DFT results

| compound | symmetry | case | theory | remark | result |
|---|---|---|---|---|---|
| BiPd2Te2 | P63/mmc | - | r²SCAN+rVV10 | - | permittivity at 633 nm (ε1) -9.3; permittivity at 633 nm (ε2) 19 |
| Ag2HgSnSSe3 | Cm | - | r²SCAN | - | lowest optical phonon at the zone centre (negative if imaginary) 19.56 cm⁻¹ |
| Sr2MnSnO6 | I4/m | - | PET-OMat-S (machine-learned potential) | without LO-TO splitting | top optical phonon 700 cm⁻¹ |
| LaHfTiIr2 | I-4m2 | - | r²SCAN | - | permittivity at 633 nm (ε1) -2.5; permittivity at 633 nm (ε2) 21 |
| C19H14FNO2 | P-1 | - | r²SCAN+rVV10 | - | mean Bader basin volume (C) 10.3 Å³; mean Bader basin volume (H) 6.2 Å³; mean Bader basin volume (O) 17.9 Å³; mean Bader basin volume (N) 11.4 Å³; mean Bader basin volume (F) 16.1 Å³ |
| Li2SrAg2Sb2 | R-3m | - | r²SCAN | - | mean Bader basin volume (Li) 3.9 Å³; mean Bader basin volume (Sr) 20.9 Å³; mean Bader basin volume (Ag) 26.2 Å³; mean Bader basin volume (Sb) 40.8 Å³ |
| Ac(CN2)F | P2_1/m | - | r²SCAN | - | hole mass (at 16° from c) 0.67 m_e; hole mass (at 16° from the normal to the bc plane) 1.5 m_e; hole mass (along b) 3.5 m_e |
| Ta3Mo4Re | P4/mmm | - | r²SCAN | - | energy of formation -0.28 eV per atom |
| BiGa2S4 | P4/nnc | at 600 K | r²SCAN | - | median speed (heat carriers along the best direction) 2.4 km/s; median lifetime (heat carriers along the best direction) 8.4 ps |
| SrCaFePbO6 | F-43m | - | HSE | - | net moment 0.40 μB per atom |
| Be4TeS3 | Pm | - | rVV10 | without LO-TO splitting | top optical phonon 616 cm⁻¹ |
| orthorhombic BaSi2 | Pnma | point defect Ni_Si (site 2 of 3), substitution level 1/16 | GGA-PBEsol | - | theoretical gap between filled and empty levels 0.000 eV |
| Tm/AlSb(001) | - | - | r²SCAN | - | interface energy -1.73 J/m² |
| TiNb5 | C2/m | - | r²SCAN | metallic, and in good metals electrons carry most of the heat | bulk over shear modulus 6.12; longitudinal sound speed 5.00 km/s; transverse sound speed 1.83 km/s; mean sound speed 2.08 km/s; Debye temperature 237 K; minimum lattice thermal conductivity 0.70 W/(m K) |
| BiSe2 | C2/m | - | r²SCAN+rVV10 and r²SCAN | - | hole Frohlich coupling 0.721; hole polaron binding 11 meV; hole polaron mass 0.29 m_e; mean longitudinal polar phonon 16 meV |
| C5H9NO4 | Ibam | - | r²SCAN+rVV10 | - | electrons per atom (filled shells, N 2p) 4.2; band centre from the valence band top (filled shells, N 2p) -6.74 eV |